Computed values

Heusler Ru2TiGa in Fm-3m | DFT-r2SCAN | colour parameter L* 77 | CIE 1976 a* coordinate -1 | CIELAB yellow-blue coordinate b* 0.00 | metric chroma C*ab 1
tetragonal InNi6Ti in P4/mmm, tetragonal | DFT-r2SCAN | colour parameter L* 84 | CIE 1976 a* coordinate 2 | CIELAB yellow-blue coordinate b* 4 | metric chroma C*ab 5
Pd3In2P in Cmcm | DFT-r2SCAN | colour parameter L* 78 | CIE 1976 a* coordinate 2 | CIELAB yellow-blue coordinate b* 5 | metric chroma C*ab 5
orthorhombic GeIrPr in Pnma, orthorhombic | DFT-r2SCAN | colour parameter L* 72 | CIE 1976 a* coordinate -1 | CIELAB yellow-blue coordinate b* -2 | metric chroma C*ab 2